Computed values

When electrons in BaAg2Hg2O4 (P4/nbm) is calculated with HSE06 + SOC, the (S²σ/τ)_max at T = 300 K is 2.3 ×10¹⁰ W/(m K² s), the (S²σ/τ)_max at T = 600 K is 6.9 ×10¹⁰ W/(m K² s) and the (S²σ/τ)_max at T = 900 K is 13 ×10¹⁰ W/(m K² s).
We ran r2SCAN on MgNi3Ga2 (P63/mmc) and found that its ε_1 at 633 nm is -8.3 and its imaginary dielectric function ε_2(633 nm) is 14.
When Ba3YB24 (P4/mmm) is calculated with r2SCAN, the volume is 11 Å³/atom.
We ran r²SCAN+rVV10 on ZnC2O4·2H2O (C2/c) and found that its bulk-to-shear modulus ratio is 2.10, its compressional wave velocity is 4.65 km s⁻¹, its shear sound velocity is 2.51 km s⁻¹, its Debye sound velocity v_D is 2.80 km s⁻¹, its Debye temperature is 403 K and its glass limit of κ_lat is 1.3 W/m·K.
When TiAl2Ge (I4/mmm) is calculated with r2SCAN, the shear modulus μ is 81.3 GPa, the E is 199 GPa, the Poisson ratio (ν) is 0.22, the mass density is 4.67 g/cm3, the bulk modulus −V(∂P/∂V) is 118 GPa and the universal elastic anisotropy (A_U) is 0.39.
When Na2InGaSe4 (I-4) is calculated with LDA (remark: without LO-TO splitting), the highest-frequency Γ mode without LO–TO splitting is 257 cm⁻¹.
When Ir3Ge (Pm-3m) (on the lattice of Ni3Ge) is calculated with r2SCAN, the elastic stiffness coefficient c44 is 439.2 GPa, the Poisson's ratio ν_H in the Hill approximation is 0.354, the longitudinal wave speed c_L in a polycrystal is 7.370 km s⁻¹, the polycrystalline transverse sound velocity is 3.504 km s⁻¹ and the θ_D from the mean sound velocity is 527.4 K.
We ran r²SCAN+rVV10 on NbOF3 (Aem2) and found that its Bader partial charge averaged over Nb sites is 3.06 e, its Bader partial charge averaged over O sites is -1.06 e and its Bader partial charge averaged over F sites is -0.67 e.
We ran r²SCAN+U on BaTmFe2O5 (Pmma) (remark: 4f moments left out) and found that its net spin moment is 0.0 Bohr magnetons per atom.
We ran r2SCAN on SrNi3As2 (C2/m) and found that its V_zz at the Sr nucleus is -2.52 ×10²¹ V/m², its asymmetry parameter η of the Sr EFG tensor is 0.04, its magnitude of the Sr quadrupole coupling constant is 18.6 MHz and its highest ν_NQR(Sr) is 3.10 MHz.
When KBa2BiO5 (Immm) is calculated with PBEsol, the volume is 19 Å³/atom.
We ran r²SCAN with HSE06 band edges on N replacing O in Sr3Ta6Si4O26 (P-62m) (site 3g at 0.71 0 0.5) (remark: further charges may be stable) and found that its zero-phonon line (ZPL) for electron capture at q = 0 is 2.75 eV, its Franck–Condon relaxation energy on electron trapping by the 0 charge state is 1.53 eV, its average vibrational quantum for electron capture by a centre of charge 0 is 63 meV, its HR factor S, lower limit (e⁻ capture, charge state 0) is 24.3, its configuration-coordinate crossing-point barrier for electron capture by the 0 charge state is 0.24 eV and its emission maximum assuming radiative electron capture by a center of charge 0 is 1.22 eV.